Simulation summary

formula  space group  case  functional  remark  result
IrInO₄  No. 13  (001) face, 10.6 Å film  DFT (PBEsol)  -  WF 5.79 eV
a-O₆₃.₆₄La₁₈.₁₈Hf₁₈.₁₈  -  C_O, mean over sites  hybrid DFT (HSE06)  this method failed its lab check; a learned potential made the glass  Hubbard correlation energy U_eff of the center with charge +1 0.49 eV; Hubbard correlation energy U_eff of the center with charge 0 0.23 eV; Hubbard correlation energy U_eff of the center with charge -1 -0.24 eV
ZrTi₃Si₄  No. 6  -  DFT (r2SCAN)  -  elastic constant C44 149 GPa; elastic constant C55 98.6 GPa; elastic constant C66 93.0 GPa; elastic constant C15 -4.3 GPa; elastic constant C25 2.8 GPa; elastic constant C35 -5.3 GPa
InGaZnO4  P2/m  W on In's site next to interstitial H, an ordered alloy  hybrid DFT (HSE06)  -  (2+/3+) triple donor level above the valence band 2.42 eV; (2+/3+) triple donor level below the conduction band 0.57 eV
Fe₂CoAuN  No. 123  -  DFT (r2SCAN)  -  mean atomic volume 11.6 Å³/atom
hexagonal LaBr₃  -  -  r2SCAN+rVV10  -  rms vibrational amplitude of lanthanum along a single axis at T = 298 K 0.104 Å; rms vibrational amplitude of bromine along a single axis at T = 298 K 0.115 Å
PtGe₂ (110)/LaInO₃ (001) stack  -  -  r2SCAN+rVV10  this method failed a lab check: work of separation  work of separation per unit area 1.29 J/m^2
HgCd2ZnSe4  I-4  temperature: 300  r2SCAN+rVV10  -  lattice thermal conductivity along the c axis at room temperature (BTE, r2SCAN) 1.09 W/m-K
Ni₅Ge  No. 65  (010) face, 10.4 Å film  MACE-MPA-0 (machine-learned potential)  -  surface energy γ 2.87 J/m^2
Ba₃Cd₂Sb₄  No. 12  -  r2SCAN + SOC  The undoped crystal's own electrons and holes change the coefficient by 10 μV/K or more up to 10²⁰ per cm³ at 300 K, up to 10²⁰ at 600 K and up to 10²¹ at 900 K, and the second set's often at heavier doping and lower temperature too. Those values, of which some even have their sign reversed, hang on the overlap, and on giving electrons and holes the same relaxation time. r2SCAN can close a real gap. HSE06 gives these bands no gap  Seebeck coefficient α without doping (third most conductive axis, T = 300 K) 59 μV/K; Seebeck coefficient α without doping (third most conductive axis, T = 600 K) 98 μV/K; Seebeck coefficient α without doping (third most conductive axis, T = 900 K) 133 μV/K
Ca₂Pd₂In  No. 15  -  DFT (r2SCAN)  -  shear modulus G 26.1 GPa; elastic modulus (E) 68.9 GPa; Poisson coefficient 0.32; crystal density 5.90 g/cm^3; bulk modulus 63.3 GPa; universal anisotropy factor AU 0.27
RuNi₇  No. 225  -  WC  -  DOS near EF (about ±0.2 eV) 1.726 states/eV per atom; spin polarisation of the electronic states near the Fermi level -49.16 %; highest spin moment of any atom 0.826 μB
Sc₂VN₃  No. 164  double counting: fixed, bands: pbesol, kelvin: 600  PBEsol+DMFT at 600 K with a fixed double counting  -  relative DMFT spectral weight of the magnetic ions at the poorer gap edge (taken as 0 for no gap or a gap set by a wide band) 0.00 %
Rb₃Mg₂ZnAs₃  No. 59  -  HSE06+D3  -  mean atomic volume 25.7 Å³/atom
Cu₁₅Si₄ (100)/CaIr₂P₂ (101̄0) stack  -  -  r2SCAN+rVV10  -  smallest cross-interface atomic separation 2.25 Å; interface dipole potential 1.24 eV
C6H6  Pbca  -  r2SCAN+rVV10 shifted to the HSE06 gap  -  direct optical absorption onset E_onset at 1 μm⁻¹ 5.53 eV; calculated absorption threshold measured from the band-gap energy 0.16 eV; direct optical absorption onset E_onset at 10 μm⁻¹ 5.61 eV; α_direct at λ = 589 nm 0.00 per μm; photovoltaic efficiency limit of a 0.5 μm film from direct optical transitions 0.0 %
LaNb7O19  P321  -  hybrid DFT (HSE06)  -  calculated Eg^dir 3.79 eV
Zn2Cd2S2SeTe  Amm2  -  DFT (r2SCAN)  -  crystal density 5.122 g/cm^3; average nearest-neighbour interatomic distance 2.466 Å; unit-cell parameter a 4.179 Å; b-axis length 8.197 Å; cell parameter along the c axis 11.86 Å; mean distance d_avg of the 4 nearest atoms from the Zn site 2.467 Å
Rb₄MnBr₇  No. 12  -  r2SCAN+U+rVV10 shifted to the HSE06 gap  -  589 nm refractive index for polarization 21° off the c-axis 0.93; refractive index at 589 nm for light polarized along b 1.59; RI at 589 nm (vibration direction 11° from a) 1.97
NiGeF₆  No. 163  -  r2SCAN+U and HSE06  -  εs 5.2
Ca(HSeO₃)₂·H₂O  No. 2  n-type carriers  HSE06 + SOC  -  (S²σ/τ)_max at room temperature 7.2 ×10¹⁰ W/(m K² s); (S²σ/τ)_max at T = 600 K 14 ×10¹⁰ W/(m K² s); (S²σ/τ)_max at T = 900 K 16 ×10¹⁰ W/(m K² s)
Ti₃Fe₂Pd  No. 123  (110) face, 8.1 Å film  DFT (r2SCAN)  -  average nearest-neighbour interatomic distance 2.476 Å; slab thickness between the outermost nuclei 6.404 Å; shortest interatomic contact 2.322 Å
Sn₇GeO₁₆  No. 71  -  hybrid DFT (HSE06)  -  formation enthalpy -1.67 eV/atom
Ca₂TeS  No. 166  -  r2SCAN+rVV10  -  mean atomic volume 27.1 Å³/atom
La₈As₃PTe₄  No. 166  -  r2SCAN+rVV10  -  formation enthalpy -1.91 eV/atom
InSbTe₃  No. 36  -  r2SCAN+rVV10  -  formation enthalpy -0.25 eV/atom
ScCuGa₅  No. 123  -  DFT (r2SCAN)  -  formation enthalpy -0.30 eV/atom
Y₃ZrSb₄  No. 65  -  r2SCAN+rVV10  -  bulk modulus 74 GPa
Y₃Ni₂Be₂Si₄  No. 71  spin-orbit: if heavy  r2SCAN with the coupling to phonons  -  electronic heat capacity coefficient calculated with r2SCAN, after any correction for spin-orbit interaction 13.79 mJ/(mol K²)
B4 ZnO  -  Rh_Zn, 1 in 18  DFT (PBEsol)  -  M_tot per cell 3.075 μB; highest spin moment of any atom 2.058 μB
LiNaAl₂Se₄  No. 121  on the lattice of LiAgAl2Se4  DFT (LDA)  doubtful  hole conductivity effective mass (directional harmonic mean) 1.240 m0
PKU-5 (Al4B6O15)  -  interstitial B  r2SCAN with HSE06 band edges  further charges may be stable  (-/0) acceptor level above the valence band 4.81 eV; (-/0) acceptor level below the conduction band 2.95 eV